Compound & Symmetry & Theory & Result \\
\hline
monoclinic ScAl$_{3}$N$_{4}$ & Cm, #8 & PET-OMAD-S (machine-learned potential) & unit-cell volume 181.4 Å³; number of formula units Z 2 \\
cubic YMg$_{3}$ & Pm$\bar{3}$m, #221 & r2SCAN & cell volume 101.6 Å³; number of atoms in the cell 4 \\